Simulation summary

formula & symmetry & functional & d ln μ/d ln V of the magnetic moment μ & bulk modulus B [GPa] \\
\hline
orthorhombic Mn$_3$Al$_5$ & Cmmm & r2SCAN & 1.12 & 98.8 \\